Calculated properties

Calculations on C13H13F3N2O4S in P-1 with r2SCAN+rVV10 yield a field gradient Vzz (S) of 3.08 ×10²¹ V/m², a field gradient's asymmetry (S) of 0.11, a quadrupole coupling size (S) of 5.18 MHz and a highest NQR line (S) of 2.59 MHz.
With r2SCAN + SOC, we obtain for AgIn2SbTe2 in Cmc21 (remark: The undoped crystal's own electrons and holes change the coefficient by 10 μV/K or more up to 10¹⁸ per cm³ at 300 K, up to 10¹⁹ at 600 K and up to 10²⁰ at 900 K, and the second set's often at heavier doping and lower temperature too. Those values, of which some even have their sign reversed, hang on the gap, and on giving electrons and holes the same relaxation time. r2SCAN usually makes a gap too narrow. HSE06 gives these bands a gap of 0.35 eV) a undoped conductivity over relaxation time (c, 300 K) of 0.090 ×10¹⁸ per Ω m s, a undoped conductivity over relaxation time (c, 600 K) of 1.0 ×10¹⁸ per Ω m s and a undoped conductivity over relaxation time (c, 900 K) of 2.7 ×10¹⁸ per Ω m s.
Calculations on the (130) surface of TiW2CoB3 in Cmcm (no spin) with r²SCAN yield a surface energy of 3.37 J/m2.
Calculations on negative charge carriers (e⁻) in monoclinic YMoN3 in P21/m with HSE06 + SOC yield a highest power factor over relaxation time (300 K) of 3.9 ×10¹⁰ W/(m K² s), a highest power factor over relaxation time (600 K) of 10 ×10¹⁰ W/(m K² s) and a highest power factor over relaxation time (900 K) of 17 ×10¹⁰ W/(m K² s).